orthorhombic PdSe₂ / r2SCAN+rVV10 / unit cell volume 262.4 Å³ / number of atoms in the cell 12 / volume per atom 21.87 Å³
CdMg3SeTe3 in Pmm2 / PBEsol / unit-cell volume (8 atoms) 254.5 Å³
ZrCuSi in Pnma / r2SCAN / unit cell volume (Z = 4) 185.3 Å³
MoPt2-type VPt₂ / r2SCAN / unit cell volume (6 atoms) 86.41 Å³
Sc-Pt-Au compound Sc₅PtAu₂ in Pbam / r2SCAN / cell volume V 327.8 Å³ / number of formula units Z 2 / volume per atom 20.49 Å³
V-Co-Zn compound VCo₂Zn in I4/mmm / r2SCAN / unit cell volume (Z = 2) 91.85 Å³
gold aluminum sulfide AuAlS₂ in R3̄m / r2SCAN+rVV10 / conventional cell volume (hexagonal axes) 229.4 Å³ / number of formula units Z 3
TlCa₂VRe₂O₁₂ in C2/c / r2SCAN / conventional cell volume (Z = 4) 1011 Å³
La6As5Se in C2/m / r2SCAN+rVV10 / unit cell volume (24 atoms) 700.6 Å³
Pb2SnSe3 in Immm / PET-MAD-S 1.6 (machine-learned potential) / unit cell volume (Z = 2) 347.0 Å³ / volume per atom 28.92 Å³
lithium cerium arsenide Li₃CeAs₂ in P3̄m1 / PBEsol / unit cell volume 106.7 Å³ / number of formula units Z 1 / volume per atom 17.78 Å³
SrCaMg₄Al₂Sn₂ in Amm2 / HSE06 / volume of the unit cell 520.7 Å³ / number of atoms in the cell 20 / volume per atom 26.04 Å³